intermetallic Tb4FeGa12 [Im-3m] by r2SCAN meta-GGA → site-projected moment m(Fe), neglecting 4f moments 2.39 μB
CoAmO3 (cobalt americium oxide) [C2/m] by r2SCAN+U → calculated energy band gap 0.1 eV
rhombohedral perovskite lanthanum gallate, Ni_Ga defect by r2SCAN with HSE06 band edges (remark: further charges may be stable) → (+/3+) level's depth below the conduction band minimum 5.34 eV, (0/+) level relative to the valence band maximum 1.93 eV, donor ionization energy (0/+) 3.55 eV, acceptor ionization energy (−/0) 2.03 eV, (−/0) level's depth below the conduction band minimum 3.44 eV
AgCu4(AsO4)3 [C2/c] by r2SCAN meta-GGA → average on-site force constant of Ag 45 N/m, average on-site force constant of Cu 207 N/m, average on-site force constant of As 706 N/m, average on-site force constant of O 256 N/m